Calculated properties

1. α-Al2O3 (R-3c), N on O's site next to interstitial Cu: HSE06 (remark: N_O–Cu_i(+5) may not be converged) (5+/3+) charge transition level above the VBM 0.14 eV, (5+/3+) charge transition level below the CBM 7.97 eV
2. IrS2 (Pnma), Cl_S defect, 4c lattice site at (0.49, 0.25, 0.72) in reduced coordinates: r²SCAN with HSE06 band edges (remark: further charges may be stable) (1+/0) charge transition level above the VBM 1.08 eV, (1+/0) charge transition level below the CBM 0.06 eV
3. Bi2O7Sr2 (Imma), Vac_Sr defect, 4c lattice site at (0.25, 0.25, 0.25) in reduced coordinates: r²SCAN with HSE06 band edges (3+/2+) charge transition level above the VBM 0.17 eV, (3+/2+) charge transition level below the CBM 1.50 eV, (2+/1+) charge transition level above the VBM 1.06 eV, (2+/1+) charge transition level below the CBM 0.61 eV
4. CsCuS4 (P212121), interstitial H: r²SCAN+rVV10 with HSE06 band edges (1+/0) charge transition level above the VBM 0.61 eV, (1+/0) charge transition level below the CBM 2.24 eV, (0/1−) charge transition level above the VBM 1.23 eV, (0/1−) charge transition level below the CBM 1.62 eV
5. C6H4N4O3Zn (P21/c), N vacancy, site 4e at 0.36 0.02 0.89: r²SCAN+rVV10 with HSE06 band edges (remark: further charges may be stable) (1+/0) charge transition level above the VBM 3.18 eV, (1+/0) charge transition level below the CBM 1.05 eV, (0/1−) charge transition level above the VBM 4.18 eV, (0/1−) charge transition level below the CBM 0.05 eV
6. m-HfO2, (S_O–H_i) defect complex: HSE06 (remark: S_O–H_i(+5) may not be converged; a level of S_O–H_i may be missing) (5+/3+) charge transition level above the VBM 1.21 eV, (5+/3+) charge transition level below the CBM 4.48 eV
7. Be2K2Na4O5 (P4_2/mnm), Vac_O defect, 2a position with (x, y, z) = (0, 0, 0): HSE06 (remark: further charges may be stable) (2+/1+) charge transition level above the VBM 2.07 eV, (2+/1+) charge transition level below the CBM 2.07 eV, (1+/0) charge transition level above the VBM 3.05 eV, (1+/0) charge transition level below the CBM 1.09 eV
8. BiS2Tl (R-3m), Vac_S defect: r²SCAN+rVV10 with HSE06 band edges (remark: further charges may be stable) (2+/0) charge transition level above the VBM 0.53 eV, (2+/0) charge transition level below the CBM 0.30 eV
9. BiSb3Te6 (R-3m), H_i defect: r²SCAN+rVV10 with HSE06 band edges (1+/1−) charge transition level above the VBM 0.41 eV, (1+/1−) charge transition level below the CBM 0.12 eV
10. monoclinic LaNbO4, F_O defect, 8f site at (0.15, 0.29, 0.66): HSE06 (1+/0) charge transition level above the VBM 4.11 eV, (1+/0) charge transition level below the CBM 1.26 eV, (0/1−) charge transition level above the VBM 4.74 eV, (0/1−) charge transition level below the CBM 0.63 eV
11. chalcopyrite CdP2Si, Vac_P defect: r²SCAN with HSE06 band edges (remark: further charges may be stable) (3+/1+) charge transition level above the VBM 0.26 eV, (3+/1+) charge transition level below the CBM 1.76 eV, (1+/0) charge transition level above the VBM 0.83 eV, (1+/0) charge transition level below the CBM 1.19 eV, (0/1−) charge transition level above the VBM 1.07 eV, (0/1−) charge transition level below the CBM 0.94 eV
12. CdHg2MgTe4 (I-42m), Vac_Mg defect: HSE06 (remark: further charges may be stable) (2+/0) charge transition level above the VBM 0.26 eV, (2+/0) charge transition level below the CBM 0.85 eV, (0/2−) charge transition level above the VBM 0.57 eV, (0/2−) charge transition level below the CBM 0.55 eV
13. antifluorite Na2Se, As_Se defect: HSE06 (2+/1+) charge transition level above the VBM 0.08 eV, (2+/1+) charge transition level below the CBM 2.97 eV, (1+/0) charge transition level above the VBM 0.68 eV, (1+/0) charge transition level below the CBM 2.36 eV, (0/1−) charge transition level above the VBM 1.92 eV, (0/1−) charge transition level below the CBM 1.13 eV
14. H4K2Mg (I4/mmm), Ba_K defect: r²SCAN with HSE06 band edges (1+/0) charge transition level above the VBM 4.06 eV, (1+/0) charge transition level below the CBM 0.45 eV
15. half-Heusler AlGeLi, Ge_Al defect: HSE06 (1+/0) charge transition level above the VBM 0.40 eV, (1+/0) charge transition level below the CBM 0.01 eV
16. Al3BC3 (P6_3cm), Si_B defect, Wyckoff site 4b, x = 1/3, y = 2/3, z = 0.26: r²SCAN with HSE06 band edges (remark: further charges may be stable) (1+/1−) charge transition level above the VBM 1.15 eV, (1+/1−) charge transition level below the CBM 1.43 eV, (1−/2−) charge transition level above the VBM 2.22 eV, (1−/2−) charge transition level below the CBM 0.35 eV, (2−/3−) charge transition level above the VBM 2.26 eV, (2−/3−) charge transition level below the CBM 0.31 eV
17. 4H-SiC (P63mc), Cl on C's site next to P on Si's site: HSE06 (3+/2+) charge transition level above the VBM 0.78 eV, (3+/2+) charge transition level below the CBM 2.36 eV, (2+/1+) charge transition level above the VBM 2.29 eV, (2+/1+) charge transition level below the CBM 0.85 eV, (1+/0) charge transition level above the VBM 2.55 eV, (1+/0) charge transition level below the CBM 0.59 eV
18. GeO6Se2 (Pa-3), S_O defect: HSE06 (remark: further charges may be stable) (1−/2−) charge transition level above the VBM 4.89 eV, (1−/2−) charge transition level below the CBM 0.20 eV
19. MgS4Zn3 (I-42m), Zn_i defect: HSE06 (remark: further charges may be stable) (2+/1+) charge transition level above the VBM 2.90 eV, (2+/1+) charge transition level below the CBM 0.72 eV, (1+/0) charge transition level above the VBM 2.90 eV, (1+/0) charge transition level below the CBM 0.71 eV
20. zincblende MgSe, Li_i defect: HSE06 (1+/0) charge transition level above the VBM 3.60 eV, (1+/0) charge transition level below the CBM 0.07 eV
21. Cu2MgSiSeS3 (Cm), Se vacancy: HSE06 (2+/0) charge transition level above the VBM 0.48 eV, (2+/0) charge transition level below the CBM 2.20 eV, (0/1−) charge transition level above the VBM 2.07 eV, (0/1−) charge transition level below the CBM 0.62 eV, (1−/2−) charge transition level above the VBM 2.45 eV, (1−/2−) charge transition level below the CBM 0.24 eV
22. herzenbergite (SSn), P_S defect: r²SCAN+rVV10 with HSE06 band edges (0/1−) charge transition level above the VBM 0.01 eV, (0/1−) charge transition level below the CBM 1.17 eV
23. BGO (Bi4Ge3O12), Cl_O defect: HSE06 (remark: further charges may be stable) (1+/1−) charge transition level above the VBM 2.97 eV, (1+/1−) charge transition level below the CBM 1.99 eV
24. LiZn(CO3)(OH) (Pmn2_1), Cl_O defect, 2a position with (x, y, z) = (0, 0.53, 0.94): HSE06 (1+/1−) charge transition level above the VBM 4.47 eV, (1+/1−) charge transition level below the CBM 1.46 eV
25. beta-N4Si3, (Hf_Si–Vac_N) defect complex: HSE06 (1−/2−) charge transition level above the VBM 4.82 eV, (1−/2−) charge transition level below the CBM 0.96 eV, (2−/3−) charge transition level above the VBM 5.49 eV, (2−/3−) charge transition level below the CBM 0.28 eV
26. 2H-MoS2, (Cl_S–Vac_S) defect complex: r²SCAN (0/1−) charge transition level above the VBM 0.73 eV
27. O4Sn2Ti (P4_2/mbc), N_O defect, Wyck. 8h, x/a = 0.1, y/b = 0.62, z/c = 0: r²SCAN with HSE06 band edges (remark: further charges may be stable) (0/1−) charge transition level above the VBM 0.30 eV, (0/1−) charge transition level below the CBM 1.66 eV
28. MgCd2S3 (Imm2), S vacancy, site 4d at 0 0.16 0.24: HSE06 (2+/0) charge transition level above the VBM 1.61 eV, (2+/0) charge transition level below the CBM 1.17 eV
29. BaSrTiS4 (P21/m), S vacancy, site 2e at 0.92 0.25 0.64: DD-RSH-CAM (remark: further charges may be stable) (2+/1+) charge transition level above the VBM 2.34 eV, (2+/1+) charge transition level below the CBM 1.49 eV
30. O3SnSr (Cmcm), N_O defect, 8f site at (0, 0.37, 0.55): HSE06 (0/1−) charge transition level above the VBM 2.71 eV, (0/1−) charge transition level below the CBM 1.42 eV
31. O12WY6 (R-3), N_O defect, 18f site at (0.04, 0.18, 0.89): HSE06 (3+/2+) charge transition level above the VBM 0.81 eV, (3+/2+) charge transition level below the CBM 3.72 eV
32. α-ZnP2O6 (C2/c), C on O's site, site 8f at 0.15 0.26 0.19: DD-RSH-CAM (4+/2+) charge transition level above the VBM 3.39 eV, (4+/2+) charge transition level below the CBM 6.38 eV, (2+/1+) charge transition level above the VBM 3.54 eV, (2+/1+) charge transition level below the CBM 6.23 eV, (1−/2−) charge transition level above the VBM 5.84 eV, (1−/2−) charge transition level below the CBM 3.93 eV